- Cs4RbK3F8 (R-3m): r2SCAN formation energy -2.86 eV per atom